Compound; Symmetry; Method; Result
Mg4As2S; P3m1; DFT-PBEsol; unit-cell volume (7 atoms) 187.6 Å³
InSb3Se2Te4; Pm, no. 6; PBE+D3(BJ); "unit cell volume 291.8 Å³; number of formula units Z 1"
Ag2CuSbS4; I-42m; DFT-r2SCAN; "cell volume V 357.5 Å³; number of atoms in the cell 16; volume per atom 22.35 Å³"
Mg2CdHg4Te7; R3m, no. 160; PET-OMat-S+D3(BJ) (machine-learned potential); "volume of the unit cell (hexagonal axes) 1447 Å³; number of atoms in the cell 42"